Computed values

formula; symmetry; functional; result
Ti4N3; C2/m; DFT-r2SCAN; volume of the conventional unit cell (Z = 2) 150.5 Å³
In3IrCa; Pnma; DFT-r2SCAN; "unit-cell volume 470.4 Å³; number of formula units Z 4"
TlBa2O3F; P4/nmm; DFT-r2SCAN; "volume of the conventional unit cell 257.9 Å³; number of atoms in the cell 14"
Ti2CN; P4/mmm; DFT-PBE; "unit cell volume (4 atoms) 39.51 Å³; volume per atom 9.877 Å³"